BaPtCuIn5 [Imm2]
functional: DFT (r2SCAN)
lightness (L*): 85
redness (a*): 0.00
b*: 4
chroma in the CIE L*a*b* colour space: 4

3C-SiC [F-43m], Al on Si's site next to Al on Si's site
functional: hybrid DFT (HSE06)
net spin magnetic moment m_s at defect charge 0: 0 μB
net spin magnetic moment m_s at defect charge -1: 1 μB
net spin magnetic moment m_s at defect charge -2: 0 μB